DFT results

orthorhombic TlBi3O4I2 [No. 38] by r2SCAN meta-GGA => m_e* along a 0.26 m0, effective mass of electrons along the crystallographic b axis 0.26 m0, effective mass of electrons along the crystallographic c axis 1.3 m0
CaThBr6 [Pmma], electrons by HSE06 with spin–orbit coupling => peak relaxation-time-normalized power factor at 300 K 4.4 ×10¹⁰ W/(m K² s), peak relaxation-time-normalized power factor at 600 K 6.9 ×10¹⁰ W/(m K² s), peak relaxation-time-normalized power factor at 900 K 8.0 ×10¹⁰ W/(m K² s)
tetragonal Hf2TaRh [No. 123] by r2SCAN meta-GGA => ΔE_f -0.45 eV per atom
rhombohedral Sr3YSn6 [No. 167] by r2SCAN meta-GGA => principal EFG component V_zz at the Sn site 10.2 ×10²¹ V/m², EFG asymmetry parameter η at the Sn site 0.50
CaCu2In5 [Immm] by r2SCAN meta-GGA => principal EFG component V_zz at the Ca site 1.08 ×10²¹ V/m², EFG asymmetry parameter η at the Ca site 0.29, absolute value of the nuclear quadrupole coupling constant of calcium 1.07 MHz, highest-frequency Ca NQR line 0.227 MHz, principal EFG component V_zz at the Cu site 1.23 ×10²¹ V/m², EFG asymmetry parameter η at the Cu site 0.47
tetragonal AgBiF4 [No. 123], S-on-F substitution by r2SCAN with HSE06 band edges => PL FWHM (300 K, electron capture, initial charge 0) 0.59 eV
monoclinic RbCdBr2F [No. 11] by r2SCAN+rVV10 => principal EFG component V_zz at the F site 6.67 ×10²¹ V/m², EFG asymmetry parameter η at the F site 0.19
trigonal HfZr3Sb4 [No. 156] by r2SCAN meta-GGA => N_5d(E_F) of Hf in states/(eV·Hf atom) 0.62, N_4d(E_F) of Zr in states/(eV·Zr atom) 0.76, N_5s(E_F) of Sb in states/(eV·Sb atom) 0.003, N_5p(E_F) of Sb in states/(eV·Sb atom) 0.042
trigonal SrLaNi2As2 [No. 164] by r2SCAN meta-GGA => ε_2^inter(0.5 eV) 33, ε_2^inter(0.75 eV) 25, ε_2^inter(1 eV) 15, ε_2^inter(1.25 eV) 9.6, ε_2^inter(1.5 eV) 9.3, ε_2^inter(2 eV) 13
Cu2CoF8 [P-1] by r2SCAN+U+rVV10 => cell volume per atom 11.7 Å^3/atom
MgTi2O5(001) (Cmcm) on top of CuPN2(110) (I-42d) by r2SCAN+rVV10 => ideal work of separation (W_sep) 1.15 J m-2, d_min (film–substrate) 1.55 Å, interface dipole potential -2.28 eV
orthorhombic Zr3RhPt2Zn2Al [No. 38] by r2SCAN meta-GGA => avg. Bader charge (Zr) 1.72 e, avg. Bader charge (Rh) -1.99 e, avg. Bader charge (Pt) -2.28 e, avg. Bader charge (Zn) -0.08 e, avg. Bader charge (Al) 1.57 e
tetragonal HfPdCu [No. 107], -1% isotropic strain within the (110) plane by HISS => calculated bandgap 0.00 eV
monoclinic TlUF5 [No. 14] by r2SCAN+U => effective mass of electrons along the crystallographic c axis 34 m0
hexagonal LiBeAs [No. 186] by HSE06 hybrid DFT => calculated largest energy gap near the Fermi level 1.953 eV, calculated HOMO-LUMO energy gap ΔE_HL 1.953 eV
orthorhombic SiC6N4H8F6 [No. 65] by HSE06 hybrid DFT => calculated direct band gap 4.52 eV, calculated band gap including spin-orbit coupling 4.52 eV
triclinic KSbSe2 [No. 2] by r2SCAN+rVV10 (remark: without LO-TO splitting) => highest-frequency Γ mode without LO–TO splitting 227 cm^-1
orthorhombic Y2Zr24O51 [No. 25] by r2SCAN meta-GGA => Y 4d electron count per atom (filled states) 1.2, occupied Y 4d band center relative to the valence band maximum -2.73 eV, Zr 4d electron count per atom (filled states) 1.7, occupied Zr 4d band center relative to the valence band maximum -3.29 eV, O 2p electron count per atom (filled states) 4.9, occupied O 2p band center relative to the valence band maximum -2.27 eV
1T-platinum diselenide [No. 164], +1% [11-20] uniaxial strain by rVV10 => lowest ω_opt(Γ) (< 0 if imaginary) 148.0 cm^-1
Sr2Cu(HSeO3)2(SeO3)2 [P-1] by r2SCAN meta-GGA => G-modulus 21.1 GPa, elastic modulus (E) 53.7 GPa, transverse contraction ratio 0.27, crystal density 4.15 g/cm^3, hydrostatic bulk modulus 37.4 GPa, Ranganathan–Ostoja-Starzewski anisotropy index 1.5
CsPO3 [Pnma] by HSE06 hybrid DFT => ε_∞ 2.27, index of refraction (n) 1.51, refractive index anisotropy (Δn) 0.013, reflectance in the transparent region below the gap 0.041, electronic polarizability 7.05 Å³ per formula unit
CuMoO3F2 [P21/m], at 300 K by r2SCAN meta-GGA => median speed of heat-carrying phonons along the highest-κ direction 2.2 km s⁻¹, median τ_ph (heat carriers, highest-κ direction) 1.4 ps
orthorhombic CsK2PdO2 [No. 58] by r2SCAN+rVV10 shifted to the HSE06 gap => calculated absorption onset energy minus bandgap 0.08 eV, photon energy hν at the 10 per micron onset of direct absorption 1.94 eV, coefficient of direct absorption for 589 nm light 0.00 per μm, limiting efficiency of a 0.5-micrometre-thick solar cell based on the direct absorption spectrum 8.3 %
tetragonal Zr2SiP3 [No. 115] by r2SCAN meta-GGA => plasma frequency ω_p 4.05 eV, r.m.s. Fermi speed 6.49 ×10⁵ m/s, figure of merit ρ_0λ 21.0 ×10⁻¹⁶ Ω m², ω_p,min 1.77 eV, ω_p,max 4.81 eV, best-axis ρλ 15.4 ×10⁻¹⁶ Ω m²